First-principles data

Pd$_{3}$Te$_{8}$ (space group No. 148); r2SCAN+rVV10; formation energy -0.3 eV/atom
ordered Hf$_{0.25}$Zr$_{0.75}$AuAl (space group No. 44); DFT (PBEsol) (remark: doubtful: it relaxed to a cell whose proportions differ from the given one's by over 8%); formation energy -0.6 eV/atom
Cl$_{5}$K$_{2}$Tl$_{3}$ (space group No. 12); r2SCAN+rVV10; formation energy -1.6 eV/atom
In$_{2}$Pd$_{3}$Sb$_{2}$ (space group No. 14); DFT (r2SCAN); formation energy -0.4 eV/atom
h-BN (space group P63/mmc); r2SCAN+rVV10; formation energy -1.4 eV/atom; vs experiment: formation enthalpy -254 kJ/mol (hexagonal (graphite-like))
B$_{7}$Ir$_{3}$N$_{7}$Pt$_{3}$Rb$_{2}$Te$_{12}$Tl (space group No. 143); r2SCAN+rVV10; formation energy -0.8 eV/atom
φ-AgIn$_{2}$ (space group No. 140); DFT (r2SCAN); formation energy 0.0 eV/atom
κ-FeHf$_{9}$W$_{4}$; DFT (r2SCAN); formation energy -0.1 eV/atom
O$_{7}$Sc$_{2}$Sn$_{2}$ (space group No. 12); MACE-MPA-0 (machine-learned potential); formation energy -2.5 eV/atom
Cm$_{3}$Si$_{6}$N$_{11}$ (space group No. 100); DFT (r2SCAN); formation energy -1.5 eV/atom
La$_{2}$O$_{10}$Ti$_{3}$V (space group No. 119); DFT (r2SCAN); formation energy -3.4 eV/atom
FeGe$_{5}$Mn$_{2}$ (space group No. 118); DFT (r2SCAN); formation energy 0.1 eV/atom
B$_{3}$Rh$_{7}$Zn$_{5}$ (space group No. 51); DFT (r2SCAN); formation energy -0.5 eV/atom
C$_{18}$H$_{10}$F$_{2}$N$_{2}$O$_{4}$ (space group No. 2); r2SCAN-L (remark: doubtful: it includes the strain energy of another functional's geometry); formation energy -0.3 eV/atom
GaS$_{2}$Y (space group No. 166); DFT (r2SCAN); formation energy -1.5 eV/atom
L21 AlCrRu$_{2}$; DFT (r2SCAN); formation energy -0.4 eV/atom
AlCoSe3 (space group Cmc21); DFT (r2SCAN); formation energy -0.5 eV/atom
antiperovskite Ca$_{3}$OSn; DFT (r2SCAN); formation energy -1.8 eV/atom
Ba$_{2}$CoMg$_{4}$Pt (space group No. 38), superlattice with 1/1 periodicity; DFT (PBEsol); formation energy -0.2 eV/atom
AlMo3N5 (space group Pmm2); DFT (r2SCAN); formation energy -0.7 eV/atom
ordered In$_{0.8}$Ga$_{0.2}$I (space group No. 87); r2SCAN+rVV10; formation energy -0.4 eV/atom
CeCuPb (space group P63/mmc); DFT (r2SCAN); formation energy -0.5 eV/atom
Au$_{3}$C$_{3}$La (space group No. 156); DFT (r2SCAN); formation energy -0.4 eV/atom
SrZn2Sn2 (space group I4/mmm); DFT (r2SCAN); formation energy -0.4 eV/atom
GeSiON2 (space group P21); DFT (r2SCAN); formation energy -1.2 eV/atom
AgGa7 (space group Fm-3m); DFT (r2SCAN); formation energy 0.1 eV/atom
AgS$_{2}$Y (space group No. 5); DFT (PBEsol); formation energy -1.4 eV/atom
LaPdSr$_{2}$ (space group No. 63); DFT (r2SCAN); formation energy -0.3 eV/atom
O$_{6}$P$_{2}$Sn (space group No. 14); r2SCAN+rVV10; formation energy -2.2 eV/atom
O$_{6}$OsTaTl (space group No. 8); DFT (r2SCAN); formation energy -1.8 eV/atom
Ag4InGa (space group Amm2), 1 + 1 superlattice; r2SCAN+SOC (remark: doubtful: it includes the strain energy of another functional's geometry); formation energy 0.0 eV/atom
LaSb$_{2}$Sc$_{2}$Y (space group No. 74); DFT (PBEsol); formation energy -0.9 eV/atom